First-principles data

compound; symmetry; case; functional; coefficient of the T-linear term in the electronic heat capacity [mJ/(mol K²)]
CrV2C; Cmcm; -; PBEsol+DMFT; 7.016
LaNiGe2; Cmcm; -; PBEsol+DMFT; 4.868
LaNbPO(100); P4/nmm; slab thickness = 8.0 Å; PBEsol+DMFT; 11.320
WMoIrPt; Pmmm; -; PBEsol+DMFT; 5.908